DD-RSH-CAM predicts that O vacancy in Ca2V2O7 (C2/m) (site 2c at 0 0 0.5) (remark: further charges may be stable) has a transition level above valence band (+2/+1) of 3.87 eV and a transition level above valence band (+1/0) of 6.61 eV. r2SCAN with HSE06 band edges gives Ni on the Cd site in Cd$_{3}$BeS$_{4}$ (I-42m) (site 2a: 0 0 0) a transition level above valence band (+1/0) of 0.37 eV, a transition level below conduction band (+1/0) of 2.33 eV, a transition level above valence band (0/-1) of 2.21 eV and a transition level below conduction band (0/-1) of 0.50 eV. HSE06 gives a H interstitial in chalcopyrite AgGaSe$_{2}$ a transition level above valence band (+1/-1) of 1.31 eV and a transition level below conduction band (+1/-1) of 0.13 eV. r2SCAN with HSE06 band edges gives a Ge-on-Cu antisite in tetragonal Cu$_{2}$CdGeSe$_{4}$ (remark: further charges may be stable) a transition level above valence band (+3/+2) of 0.02 eV, a transition level below conduction band (+3/+2) of 0.83 eV, a transition level above valence band (+2/+1) of 0.21 eV, a transition level below conduction band (+2/+1) of 0.64 eV, a transition level above valence band (+1/0) of 0.84 eV and a transition level below conduction band (+1/0) of 0.01 eV. HSE06 predicts that Al on Si's site in CaSi2O5 (P-1) (site 1a at 0 0 0) (remark: further charges may be stable) has a transition level above valence band (0/-1) of 0.80 eV and a transition level below conduction band (0/-1) of 6.13 eV. r2SCAN+rVV10 with HSE06 band edges gives N on the Te site in Ga$_{2}$TeSe$_{2}$ (I4$_{1}$md) a transition level above valence band (0/-1) of 0.84 eV and a transition level below conduction band (0/-1) of 1.69 eV. r2SCAN with HSE06 band edges predicts that a Se interstitial in Li$_{8}$N$_{2}$Se (I4$_{1}$md) (remark: further charges may be stable) has a transition level above valence band (-1/-2) of 1.70 eV and a transition level below conduction band (-1/-2) of 1.30 eV. r2SCAN with HSE06 band edges predicts that Al on Zn's site in ZnSn2O5 (Cmcm) (remark: further charges may be stable) has a transition level above valence band (+1/0) of 2.72 eV and a transition level below conduction band (+1/0) of 0.02 eV. r2SCAN with HSE06 band edges predicts that F on the S site in Cu$_{2}$ZnSnSeS$_{3}$ (P1) (site 1a: 0.86 0.87 0.23) (remark: further charges may be stable) has a transition level above valence band (+1/-1) of 0.77 eV and a transition level below conduction band (+1/-1) of 0.39 eV. HSE06 gives Lu on Hf's site next to N on O's site in monoclinic HfO2 (P21/c) (remark: the host may rearrange around Lu_Hf–N_O(+3); the host may rearrange around Lu_Hf–N_O(+2)) a transition level above valence band (+3/+2) of 1.44 eV and a transition level below conduction band (+3/+2) of 4.24 eV. DD-RSH-CAM predicts that Ag vacancy in Ag2HgSiS4 (I-42m) (remark: further charges may be stable) has a transition level above valence band (+1/-1) of 0.34 eV and a transition level below conduction band (+1/-1) of 1.58 eV. r2SCAN with HSE06 band edges gives a vacancy on the B sublattice in w-BN (P6$_{3}$mc) a transition level above valence band (-2/-3) of 3.71 eV and a transition level below conduction band (-2/-3) of 2.82 eV. DD-RSH-CAM gives Cr on Sr's site in cubic SrTiO3 (Pm-3m) (remark: further charges may be stable; The perfect crystal gains by a distortion that a defect or a carrier set off in another calculation, so it is probably unstable at 0 K, and these numbers are for the undistorted form) a transition level above valence band (+3/+1) of 0.92 eV, a transition level below conduction band (+3/+1) of 3.34 eV, a transition level above valence band (+1/0) of 3.21 eV and a transition level below conduction band (+1/0) of 1.05 eV. DD-RSH-CAM gives a H interstitial in fergusonite YNbO$_{4}$ (C2/c) (remark: further charges may be stable) a transition level above valence band (+1/0) of 4.67 eV, a transition level below conduction band (+1/0) of 1.73 eV, a transition level above valence band (0/-1) of 5.08 eV and a transition level below conduction band (0/-1) of 1.31 eV. PBE0 predicts that Y on the Zr site in monoclinic ZrO$_{2}$ (P2$_{1}$/c) (remark: the host may rearrange around Y_Zr(+1)) has a transition level above valence band (+1/0) of 0.68 eV. DD-RSH-CAM predicts that Sn on the Sb site in ordered Sb$_{2}$Se$_{1.5}$S$_{1.5}$ (Pmc2$_{1}$) (2b position, fractional coordinates 0.5, 0.42, 0.94) (remark: further charges may be stable) has a transition level above valence band (+1/-1) of 0.44 eV and a transition level below conduction band (+1/-1) of 1.00 eV. r2SCAN with HSE06 band edges predicts that a vacancy on the As sublattice in ZnGa$_{2}$SiAs$_{4}$ (I-42m) has a transition level above valence band (-2/-3) of 1.24 eV and a transition level below conduction band (-2/-3) of 0.44 eV. HSE06 predicts that Mg on the La site in scheelite-type LaAsO$_{4}$ has a transition level above valence band (+1/-1) of 1.21 eV and a transition level below conduction band (+1/-1) of 5.07 eV. HSE06 gives Li on Hg's site in Cu2HgSiSe2S2 (Fmm2) a transition level above valence band (0/-1) of 0.04 eV and a transition level below conduction band (0/-1) of 1.28 eV. HSE06 gives O on the Sb site in ordered GaSb$_{0.75}$As$_{0.25}$ (P-43m) a transition level above valence band (+1/0) of 0.47 eV and a transition level below conduction band (+1/0) of 0.00 eV. r2SCAN with HSE06 band edges predicts that N on Zn's site in Mg2ZnN2 (I4/mmm) (remark: further charges may be stable) has a transition level above valence band (+3/+1) of 0.40 eV and a transition level below conduction band (+3/+1) of 0.93 eV. HSE06 gives Al on the Si site in KBaYSi$_{2}$O$_{7}$ (P2$_{1}$/c) (Wyck. 4e, frac. coords [0.33, 0.73, 0.38]) a transition level above valence band (+1/0) of 0.65 eV, a transition level below conduction band (+1/0) of 5.83 eV, a transition level above valence band (0/-1) of 0.91 eV and a transition level below conduction band (0/-1) of 5.58 eV. HSE06 predicts that a H interstitial in spinel MgSc$_{2}$Se$_{4}$ (Fd-3m) has a transition level above valence band (+1/-1) of 1.61 eV and a transition level below conduction band (+1/-1) of 0.42 eV. r2SCAN with HSE06 band edges predicts that Sb on the Ge site in ordered Ge$_{0.3125}$Si$_{0.6875}$ (Cm) (site 2a: 0.87 0 0.06) has a transition level above valence band (+1/0) of 1.02 eV and a transition level below conduction band (+1/0) of 0.03 eV.